Calculated properties

| Compound | Symmetry | System | Method | Result |
|---|---|---|---|---|
| BiAlPAs | R3m, rhombohedral | - | HSE06 | formation energy -0.10 eV per atom |
| Ta3W2Ti | Cmm2, orthorhombic | - | MACE-MPA-0 (machine-learned potential) | formation energy 0.01 eV per atom |
| Sb2S3 | R-3c | - | mBJ | median energy of the optical transitions 4.132 eV |
| K5CoO2S | P4/mmm, tetragonal | - | r2SCAN+rVV10 | energy above hull 1 meV/atom; cohesive energy 3.29 eV/atom; density 2.27 g/cm³ |
| LaMgSn | Pnma, orthorhombic | - | r²SCAN | magnetisation 0.10 T; spin polarisation at Fermi level -29 % |
| HfTiRh2Bi2 | Pm, monoclinic | - | r²SCAN | energy above hull 6 meV/atom; cohesive energy 5.08 eV/atom; density 11.25 g/cm³; formation energy with spin-orbit coupling -0.615 eV/atom |
| ZrAuAl | F-43m, cubic | - | HSE06 | calculated band gap 0.86 eV |
| CrMn2Ga | Fm-3m, cubic | +2.4% equibiaxial strain in (001) | BLYP | density of states within about 0.2 eV of the Fermi level 0.996 states/eV per atom; mean Fermi velocity 2.639 10⁵ m/s; spin polarisation near the Fermi level -37.28 %; largest spin moment on one atom 3.359 μB |
| Hf4Ti10N15 | P4/n, tetragonal | - | r²SCAN | volume 10.5 Å³ per atom |
| Nb3Fe8Rh | P3m1, trigonal | - | r2SCAN + SOC | spin magnetisation 1.30 T |
| FrHgF4 | C2/c, monoclinic | - | HSE06 | calculated band gap 2.10 eV |
| SrAg2Se2 | I4/mmm, tetragonal | - | r²SCAN | energy above hull 75 meV/atom; cohesive energy 3.47 eV/atom; density 6.49 g/cm³ |
| Ta5Cr4Ru | P4/mmm, tetragonal | - | r²SCAN | absorption of a small sphere in water (400 to 700 nm) 9.1 μm²/μm³; absorption of a small sphere in water (700 to 1350 nm) 4.7 μm²/μm³ |
| CuAu5Zn4 | P4/mmm, tetragonal | - | r²SCAN | plasma frequency 8.77 eV; rms Fermi velocity 13.6 ×10⁵ m/s; resistivity times mean free path 8.85 ×10⁻¹⁶ Ω m²; lowest plasma frequency 8.54 eV; highest plasma frequency 8.89 eV; resistivity times mean free path along best axis 8.49 ×10⁻¹⁶ Ω m² |
| CaHf5N6 | C2/m, monoclinic | - | r²SCAN | interband ε2 (0.5 eV) 70; interband ε2 (0.75 eV) 50; interband ε2 (1 eV) 17; interband ε2 (1.25 eV) 7.4; interband ε2 (1.5 eV) 3.9; interband ε2 (2 eV) 1.5 |
| CsBe4P3 | P4/mmm, tetragonal | - | PBEsol | calculated band gap 0.69 eV |